rSCAN run on TaNbMo₂ in P4/mmm, No. 123 finished: unit-cell volume (4 atoms) = 66.44 Å³, volume per atom = 16.61 Å³
PBEsol run on Zr6W in R-3 finished: conventional cell volume (hexagonal axes) = 440.3 Å³, number of formula units Z = 3
WC run on CaCuOSe in Cmcm, No. 63 finished: volume of the unit cell = 256.1 Å³, number of atoms in the cell = 16
SevenNet-l3i5 (machine-learned potential) run on hexagonal NiSe in P63/mmc finished: unit cell volume = 61.59 Å³, number of atoms in the cell = 4
r2SCAN+U run on TiOsCl₆ in Fdd2, No. 43 finished: unit cell volume (Z = 8) = 1405 Å³
r2SCAN run on SrHgSi in C2/m, No. 12 finished: volume of the unit cell = 309.5 Å³, number of atoms in the cell = 12
LDA run on PbGe₃ in R3m, No. 160 finished: volume of the unit cell (hexagonal axes, Z = 3) = 306.2 Å³, volume per atom = 25.51 Å³
r2SCAN+rVV10 run on Ba₃WN₃ in P6₃/m, No. 176 finished: cell volume = 337.1 Å³, number of formula units Z = 2
BLYP run on LaIrNi in P-6m2 finished: cell volume = 65.56 Å³, number of atoms in the cell = 3
HSE06 run on Cu₂CdSiSe₃S in Cm, No. 8 finished: unit-cell volume = 349.6 Å³, number of atoms in the cell = 16
GFN1-xTB (tight binding) run on ScB5P6 in Amm2 finished: cell volume V = 368.6 Å³, number of atoms in the cell = 24
optB88-vdW run on Li₂PtH₆ in Fm3̄m, No. 225 finished: unit cell volume = 299.9 Å³, number of formula units Z = 4, volume per atom = 8.329 Å³
r2SCAN+rVV10 run on AgNO₃ in P2₁/m, No. 11 finished: cell volume = 117.0 Å³, number of formula units Z = 2
PET-OMat-S (machine-learned potential) run on Ta3W2 in R-3m finished: unit-cell volume (hexagonal axes, Z = 3) = 259.9 Å³, volume per atom = 17.32 Å³
PET-OMAD-S (machine-learned potential) run on Zn₂SeTe in P3m1, No. 156 finished: volume of the unit cell = 100.7 Å³, number of formula units Z = 1, volume per atom = 25.19 Å³
r2SCAN run on TaNb3In2C2 in P3m1 finished: volume of the conventional unit cell (8 atoms) = 126.0 Å³